Computed values

| compound | space group | method | remark | result |
|---|---|---|---|---|
| Co2CuIn2 | #139 | PBEsol+SOC | another spin order may be lower | total magnetic moment per formula unit 3.01 μB |
| Zr3Pt6Fe2Co | #12 | GGA-PBEsol | another spin order may be lower | total magnetic moment 4.56 μB per formula unit |
| Ca3AlO | Pm-3m | r²SCAN | - | total magnetic moment 0.51 μB/formula unit |
| Cr5HfNb6Se18 | P-31m | r²SCAN | - | magnetic moment per formula unit 16.17 μB |
| Cu3TiO4 | #10 | r2SCAN+U | - | total magnetic moment 0.00 μB per formula unit |
| K3ScV2O8 | #164 | GGA-PBE | - | net moment 0.00 μB/formula unit |
| HoTi3Sn | #139 | r²SCAN | 4f moments left out; the magnetic order is undecided | total spin moment 1.31 μB/formula unit |
| Y7Al24NbO48 | #1 | r²SCAN | the magnetic order is undecided | total magnetic moment per formula unit 2.00 μB |